Simulation summary

We ran AM05+SOC on CsMnF6 [R-3m] (remark: another spin order may be lower) and found that its total magnetic moment per formula unit is 2.00 μB.